Compound	Symmetry	Method	Seebeck coefficient along a at zero doping and T = 900 K [uV/K]	Thermoelectric power of the undoped crystal parallel to the c axis at 900 K [uV/K]
Ge1 O6 Ti2	No. 136	r²SCAN with spin–orbit coupling	394	-635